Simulation summary

Compound & Space group & System & observed & Theory & Calculated VBM–CBM gap [eV] \\
\hline
Ba3CrSn2O9 & C2/m & - & - & HSE & 2.25 \\
Y4ZnSi3 & P4/mmm & on the lattice of Y4ZnGa3 & - & HSE & 0.00 \\
SbSeI & P63mc & - & SbSeI (Pnma): optical gap = 1.63 eV (optical absorption) & QSGW & 2.06 \\
Sr2Ca2P2Se & I4/mmm & at 1 GPa & - & GGA-PBEsol & 0.60 \\
Zr3TaSi2 & P-3m1 & - & - & HSE & 0.00 \\
Li4NiFeO6 & C2 & - & - & HSE & 2.66 \\
Sr2RhN2 & I4/mmm & - & - & HSE & 0.00 \\
Sc2Pd5Sn & Pbam & - & - & r²SCAN & 0.00 \\
CuZr7O16 & P1 & - & - & HSE & 2.09 \\
KMgAsSe3 & P21/m & - & - & HSE & 1.62 \\
Cs2Rb2HgP2 & R-3m & - & - & HSE & 1.51 \\
double perovskite Ba2EuSbO6 & - & - & - & r²SCAN0 & 5.10 \\
ordered Mg0.5Cd0.5S & P3m1 & - & - & HSE & 3.02 \\
LaAu4Ge2 & Cmmm & - & - & r²SCAN & 0.00 \\
Bi2Sn2O7 & C2/m & at 12 GPa & Bi2Sn2O7 (phase not stated) at ambient pressure: optical gap = 2.75 eV (Tauc plot, hydrothermal powder, UV-vis diffuse reflectance) & GGA-PBEsol & 1.66 \\
Ti3PO2 & P-3m1 & - & - & HSE & 0.00 \\
CdAlSbTe & Pca21 & - & - & r²SCAN+rVV10 & 1.63 \\
Ti2Pd6Au & C2/m & - & - & r²SCAN & 0.00 \\
Y3SbAs2 & Immm & - & - & HSE & 0.00 \\
rock-salt KF & - & on the r2SCAN structure & band gap = 10.7 eV (rocksalt) & PBE0 & 9.04 \\
orthorhombic tridymite (SiO2) & C2221 & - & SiO2 (quartz, P3121): band gap = 9.0 eV (approximate) & HSE & 7.38 \\
Ba4Fe2S4I5 & I4/m & - & - & HSE & 2.42 \\
MgTiIrAl & F-43m & - & - & r²SCAN0 & 2.47 \\
NbV2O6 & C2/m & - & - & r²SCAN+U & 1.12 \\